Calculations on amorphous Ta40Si39Hf21 oxide with r²SCAN+rVV10 (remark: a learned potential made the glass) yield a phonon contribution to the entropy at 300 K of 2.20 k_B per atom and a ZPE of 83.0 meV atom⁻¹.
With r²SCAN+rVV10, we obtain for non-crystalline Hf-Si-Zr-O-N (cation ratio Hf:Si:Zr = 47:31:22, N/(N+O) = 0.33) (remark: a learned potential made the glass) a phonon contribution to the entropy at 300 K of 2.13 k_B per atom and a ZPE of 79.8 meV atom⁻¹.
With r²SCAN+rVV10, we obtain for non-crystalline Si-Al-O-N (cation ratio Si:Al = 95:5, N/(N+O) = 0.52) (remark: a learned potential made the glass) a phonon contribution to the entropy at 300 K of 1.37 k_B per atom and a ZPE of 108 meV atom⁻¹.
With r²SCAN+rVV10, we obtain for non-crystalline SiBGeOx (Si:B:Ge = 64:30:6) (remark: a learned potential made the glass; the cells have voids) a phonon contribution to the entropy at 300 K of 1.71 k_B per atom and a ZPE of 110 meV atom⁻¹.
With r²SCAN+rVV10, we obtain for non-crystalline tin zinc indium oxide (Sn0.53Zn0.3In0.17O1.615) (remark: a learned potential made the glass) a phonon contribution to the entropy at 300 K of 2.54 k_B per atom and a ZPE of 64.7 meV atom⁻¹.
Calculations on non-crystalline Si-Mg-B-O-N (cation ratio Si:Mg:B = 53:39:8, N/(N+O) = 0.27) with r²SCAN+rVV10 (remark: a learned potential made the glass) yield a phonon contribution to the entropy at 300 K of 1.64 k_B per atom and a ZPE of 98.0 meV atom⁻¹.
Calculations on non-crystalline Hf-Ba-Al-O-N (cation ratio Hf:Ba:Al = 68:19:13, N/(N+O) = 0.31) with r²SCAN+rVV10 (remark: a learned potential made the glass) yield a phonon contribution to the entropy at 300 K of 2.65 k_B per atom and a ZPE of 66.0 meV atom⁻¹.
Calculations on non-crystalline HfAlZrNbOx (Hf:Al:Zr:Nb = 56:20:17:7) with r²SCAN+rVV10 (remark: a learned potential made the glass) yield a phonon contribution to the entropy at 300 K of 2.25 k_B per atom and a ZPE of 72.1 meV atom⁻¹.
With r²SCAN+rVV10, we obtain for amorphous Si49C40N11 at 2.613 g/cm³ (remark: a learned potential made the glass; the glass is under strong stress) a phonon contribution to the entropy at 300 K of 1.34 k_B per atom and a ZPE of 96.7 meV atom⁻¹.
With r²SCAN+rVV10, we obtain for amorphous Si17Te56Se27 (remark: a learned potential made the glass) a phonon contribution to the entropy at 300 K of 5.32 k_B per atom and a ZPE of 26.9 meV atom⁻¹.
Calculations on non-crystalline C-B-H (8 at.% B and 6 at.% H, balance C, 3.199 g/cc) with r²SCAN+rVV10 (remark: a learned potential made the glass; the glass is under strong stress) yield a phonon contribution to the entropy at 300 K of 0.410 k_B per atom and a ZPE of 182 meV atom⁻¹.
Calculations on non-crystalline SiZnOx (Si:Zn = 95:5) with r²SCAN+rVV10 (remark: a learned potential made the glass) yield a phonon contribution to the entropy at 300 K of 1.73 k_B per atom and a ZPE of 103 meV atom⁻¹.
Calculations on non-crystalline SnGeWOx (Sn:Ge:W = 52:28:20) with r²SCAN+rVV10 (remark: a learned potential made the glass) yield a phonon contribution to the entropy at 300 K of 2.37 k_B per atom and a ZPE of 73.6 meV atom⁻¹.
Calculations on amorphous Al75Si25 oxynitride with 50% N with r²SCAN+rVV10 (remark: a learned potential made the glass) yield a phonon contribution to the entropy at 300 K of 1.44 k_B per atom and a ZPE of 97.2 meV atom⁻¹.
With r²SCAN, we obtain for a-Co–B–C (62 at.% Co, 29 at.% B and 9 at.% C) (remark: a learned potential made the glass) a phonon contribution to the entropy at 300 K of 2.54 k_B per atom and a ZPE of 61.1 meV atom⁻¹.
With r²SCAN+rVV10, we obtain for amorphous Si70Al30 oxynitride with 31% N (remark: a learned potential made the glass) a phonon contribution to the entropy at 300 K of 1.48 k_B per atom and a ZPE of 103 meV atom⁻¹.